DFT results

r2SCAN with spin–orbit coupling run on double perovskite Ba2YBiO6, holes finished: S at carrier concentration 1e+18 cm⁻³ and T = 300 K = 745 uV/K, S at carrier concentration 1e+19 cm⁻³ and T = 300 K = 547 uV/K, S at carrier concentration 1e+20 cm⁻³ and T = 300 K = 350 uV/K, S at carrier concentration 1e+21 cm⁻³ and T = 300 K = 162 uV/K
r2SCAN with spin–orbit coupling run on beta-LiRhO2, holes (remark: The undoped crystal's own electrons and holes change the coefficient by 10 μV/K or more up to 10¹⁸ per cm³ at 900 K, and the second set's often at heavier doping and lower temperature too. Those values hang on the gap, and on giving electrons and holes the same relaxation time. r2SCAN usually makes a gap too narrow. HSE06 gives these bands a gap of 3.38 eV; The holes are so heavy that they may hop rather than move in bands, which the calculation assumes) finished: S at carrier concentration 1e+18 cm⁻³ and T = 300 K = 850 uV/K, S at carrier concentration 1e+19 cm⁻³ and T = 300 K = 651 uV/K, S at carrier concentration 1e+20 cm⁻³ and T = 300 K = 453 uV/K, S at carrier concentration 1e+21 cm⁻³ and T = 300 K = 258 uV/K
r2SCAN with spin–orbit coupling run on SrGa2SiO6 in C2/c, electrons finished: S at carrier concentration 1e+18 cm⁻³ and T = 300 K = -386 uV/K, S at carrier concentration 1e+19 cm⁻³ and T = 300 K = -197 uV/K, S at carrier concentration 1e+20 cm⁻³ and T = 300 K = -61 uV/K
HSE06 with spin–orbit coupling run on CuCd2InS4 in I-42m, holes finished: S at carrier concentration 1e+18 cm⁻³ and T = 300 K = 618 uV/K, S at carrier concentration 1e+19 cm⁻³ and T = 300 K = 421 uV/K, S at carrier concentration 1e+20 cm⁻³ and T = 300 K = 230 uV/K, S at carrier concentration 1e+21 cm⁻³ and T = 300 K = 75 uV/K
HSE06 with spin–orbit coupling run on K2CuNbSe4 in Fddd, holes finished: S at carrier concentration 1e+18 cm⁻³ and T = 300 K = 636 uV/K, S at carrier concentration 1e+19 cm⁻³ and T = 300 K = 437 uV/K, S at carrier concentration 1e+20 cm⁻³ and T = 300 K = 242 uV/K, S at carrier concentration 1e+21 cm⁻³ and T = 300 K = 86 uV/K
HSE06 with spin–orbit coupling run on chalcopyrite GaAs0.5P0.5, holes finished: S at carrier concentration 1e+18 cm⁻³ and T = 300 K = 455 uV/K, S at carrier concentration 1e+19 cm⁻³ and T = 300 K = 264 uV/K, S at carrier concentration 1e+20 cm⁻³ and T = 300 K = 115 uV/K, S at carrier concentration 1e+21 cm⁻³ and T = 300 K = 40 uV/K
HSE06 run on A-type Pr2O3, holes finished: S at carrier concentration 1e+18 cm⁻³ and T = 300 K = 646 uV/K, S at carrier concentration 1e+19 cm⁻³ and T = 300 K = 451 uV/K, S at carrier concentration 1e+20 cm⁻³ and T = 300 K = 278 uV/K, S at carrier concentration 1e+21 cm⁻³ and T = 300 K = 161 uV/K
HSE06 with spin–orbit coupling run on Na2CuAs in Cmcm, electrons finished: S at carrier concentration 1e+18 cm⁻³ and T = 300 K = -439 uV/K, S at carrier concentration 1e+19 cm⁻³ and T = 300 K = -254 uV/K, S at carrier concentration 1e+20 cm⁻³ and T = 300 K = -108 uV/K, S at carrier concentration 1e+21 cm⁻³ and T = 300 K = -32 uV/K
HSE06 with spin–orbit coupling run on Sr3Hf2TiO9 in P-3m1, holes finished: S at carrier concentration 1e+18 cm⁻³ and T = 300 K = 721 uV/K, S at carrier concentration 1e+19 cm⁻³ and T = 300 K = 523 uV/K, S at carrier concentration 1e+20 cm⁻³ and T = 300 K = 327 uV/K, S at carrier concentration 1e+21 cm⁻³ and T = 300 K = 148 uV/K
HSE06 with spin–orbit coupling run on BaAu2SnSe3S in P1, holes finished: S at carrier concentration 1e+18 cm⁻³ and T = 300 K = 422 uV/K, S at carrier concentration 1e+19 cm⁻³ and T = 300 K = 229 uV/K, S at carrier concentration 1e+20 cm⁻³ and T = 300 K = 75 uV/K
r2SCAN with spin–orbit coupling run on hexagonal Na3Sb, electrons finished: S at carrier concentration 1e+18 cm⁻³ and T = 300 K = -229 uV/K, S at carrier concentration 1e+19 cm⁻³ and T = 300 K = -81 uV/K, S at carrier concentration 1e+20 cm⁻³ and T = 300 K = -24 uV/K
HSE06 with spin–orbit coupling run on NaAsF6 in Fm-3m, electrons finished: S at carrier concentration 1e+18 cm⁻³ and T = 300 K = -464 uV/K, S at carrier concentration 1e+19 cm⁻³ and T = 300 K = -270 uV/K, S at carrier concentration 1e+20 cm⁻³ and T = 300 K = -103 uV/K, S at carrier concentration 1e+21 cm⁻³ and T = 300 K = -25 uV/K
r2SCAN with spin–orbit coupling run on SmBi in Fm-3m, electrons (remark: The undoped crystal's own electrons and holes change the coefficient by 10 μV/K or more up to 10²¹ per cm³ at 300 K, up to 10²¹ at 600 K and up to 10²¹ at 900 K, and the second set's often at heavier doping and lower temperature too. Those values hang on the overlap, and on giving electrons and holes the same relaxation time. r2SCAN can close a real gap. In the DFT code and without spin-orbit coupling, HSE06 gives these bands no gap) finished: S at carrier concentration 1e+18 cm⁻³ and T = 300 K = -9 uV/K, S at carrier concentration 1e+19 cm⁻³ and T = 300 K = -9 uV/K, S at carrier concentration 1e+20 cm⁻³ and T = 300 K = -9 uV/K, S at carrier concentration 1e+21 cm⁻³ and T = 300 K = -10 uV/K
r2SCAN with spin–orbit coupling run on Ca4Bi2Te in I-42d, holes (remark: The undoped crystal's own electrons and holes change the coefficient by 10 μV/K or more up to 10¹⁸ per cm³ at 900 K, and the second set's often at heavier doping and lower temperature too. Those values hang on the gap, and on giving electrons and holes the same relaxation time. r2SCAN usually makes a gap too narrow. HSE06 gives these bands a gap of 1.19 eV) finished: S at carrier concentration 1e+18 cm⁻³ and T = 300 K = 322 uV/K, S at carrier concentration 1e+19 cm⁻³ and T = 300 K = 158 uV/K, S at carrier concentration 1e+20 cm⁻³ and T = 300 K = 67 uV/K
HSE06 with spin–orbit coupling run on rhombohedral CaUO4, electrons (remark: The electrons are so heavy that they may hop rather than move in bands, which the calculation assumes) finished: S at carrier concentration 1e+18 cm⁻³ and T = 300 K = -809 uV/K, S at carrier concentration 1e+19 cm⁻³ and T = 300 K = -611 uV/K, S at carrier concentration 1e+20 cm⁻³ and T = 300 K = -412 uV/K, S at carrier concentration 1e+21 cm⁻³ and T = 300 K = -216 uV/K
r2SCAN with spin–orbit coupling run on Te2SeO7 in Pmn2_1, holes finished: S at carrier concentration 1e+18 cm⁻³ and T = 300 K = 578 uV/K, S at carrier concentration 1e+19 cm⁻³ and T = 300 K = 380 uV/K, S at carrier concentration 1e+20 cm⁻³ and T = 300 K = 192 uV/K, S at carrier concentration 1e+21 cm⁻³ and T = 300 K = 53 uV/K
HSE06 with spin–orbit coupling run on (H3O)2ZrF6 in C2/c, holes (remark: The holes are so heavy that they may hop rather than move in bands, which the calculation assumes) finished: S at carrier concentration 1e+18 cm⁻³ and T = 300 K = 842 uV/K, S at carrier concentration 1e+19 cm⁻³ and T = 300 K = 644 uV/K, S at carrier concentration 1e+20 cm⁻³ and T = 300 K = 445 uV/K, S at carrier concentration 1e+21 cm⁻³ and T = 300 K = 246 uV/K
r2SCAN with spin–orbit coupling run on LaAuSb in P63/mmc, electrons (remark: The undoped crystal's own electrons and holes change the coefficient by 10 μV/K or more up to 10²⁰ per cm³ at 300 K, up to 10²⁰ at 600 K and up to 10²⁰ at 900 K, and the second set's often at heavier doping and lower temperature too. Those values, of which some even have their sign reversed, hang on the overlap, and on giving electrons and holes the same relaxation time. r2SCAN can close a real gap) finished: S at carrier concentration 1e+21 cm⁻³ and T = 300 K = -33 uV/K
HSE06 with spin–orbit coupling run on Ca5GeSe6 in C2/m, holes finished: S at carrier concentration 1e+18 cm⁻³ and T = 300 K = 634 uV/K, S at carrier concentration 1e+19 cm⁻³ and T = 300 K = 437 uV/K, S at carrier concentration 1e+20 cm⁻³ and T = 300 K = 246 uV/K, S at carrier concentration 1e+21 cm⁻³ and T = 300 K = 94 uV/K
HSE06 with spin–orbit coupling run on Cs2UO4 in I4/mmm, electrons finished: S at carrier concentration 1e+18 cm⁻³ and T = 300 K = -612 uV/K, S at carrier concentration 1e+19 cm⁻³ and T = 300 K = -414 uV/K, S at carrier concentration 1e+20 cm⁻³ and T = 300 K = -215 uV/K, S at carrier concentration 1e+21 cm⁻³ and T = 300 K = -43 uV/K
HSE06 with spin–orbit coupling run on ordered Ge0.5Si0.5O2 in P3_121, holes (remark: The holes are so heavy that they may hop rather than move in bands, which the calculation assumes) finished: S at carrier concentration 1e+18 cm⁻³ and T = 300 K = 784 uV/K, S at carrier concentration 1e+19 cm⁻³ and T = 300 K = 586 uV/K, S at carrier concentration 1e+20 cm⁻³ and T = 300 K = 388 uV/K, S at carrier concentration 1e+21 cm⁻³ and T = 300 K = 192 uV/K
r2SCAN with spin–orbit coupling run on LuSBr in Pmmn, electrons finished: S at carrier concentration 1e+18 cm⁻³ and T = 300 K = -498 uV/K, S at carrier concentration 1e+19 cm⁻³ and T = 300 K = -309 uV/K, S at carrier concentration 1e+20 cm⁻³ and T = 300 K = -170 uV/K, S at carrier concentration 1e+21 cm⁻³ and T = 300 K = -83 uV/K
HSE06 with spin–orbit coupling run on ordered Sn0.5Si0.5F3 in Fm-3m, electrons finished: S at carrier concentration 1e+18 cm⁻³ and T = 300 K = -583 uV/K, S at carrier concentration 1e+19 cm⁻³ and T = 300 K = -385 uV/K, S at carrier concentration 1e+20 cm⁻³ and T = 300 K = -197 uV/K, S at carrier concentration 1e+21 cm⁻³ and T = 300 K = -60 uV/K
r2SCAN with spin–orbit coupling run on BaSrMgBi2 in Cmc2_1, electrons (remark: The undoped crystal's own electrons and holes change the coefficient by 10 μV/K or more up to 10¹⁹ per cm³ at 600 K and up to 10¹⁹ at 900 K, and the second set's often at heavier doping and lower temperature too. Those values hang on the gap, and on giving electrons and holes the same relaxation time. r2SCAN usually makes a gap too narrow. HSE06 gives these bands a gap of 0.32 eV) finished: S at carrier concentration 1e+18 cm⁻³ and T = 300 K = -375 uV/K, S at carrier concentration 1e+19 cm⁻³ and T = 300 K = -188 uV/K, S at carrier concentration 1e+20 cm⁻³ and T = 300 K = -57 uV/K
HSE06 with spin–orbit coupling run on In2GeS4 in C2/m, electrons finished: S at carrier concentration 1e+18 cm⁻³ and T = 300 K = -437 uV/K, S at carrier concentration 1e+19 cm⁻³ and T = 300 K = -250 uV/K, S at carrier concentration 1e+20 cm⁻³ and T = 300 K = -113 uV/K, S at carrier concentration 1e+21 cm⁻³ and T = 300 K = -30 uV/K
HSE06 with spin–orbit coupling run on CaInBr3 in Cmcm, holes finished: S at carrier concentration 1e+18 cm⁻³ and T = 300 K = 544 uV/K, S at carrier concentration 1e+19 cm⁻³ and T = 300 K = 348 uV/K, S at carrier concentration 1e+20 cm⁻³ and T = 300 K = 166 uV/K
HSE06 with spin–orbit coupling run on Li4TiO4 in Cmcm, holes finished: S at carrier concentration 1e+18 cm⁻³ and T = 300 K = 740 uV/K, S at carrier concentration 1e+19 cm⁻³ and T = 300 K = 543 uV/K, S at carrier concentration 1e+20 cm⁻³ and T = 300 K = 351 uV/K, S at carrier concentration 1e+21 cm⁻³ and T = 300 K = 182 uV/K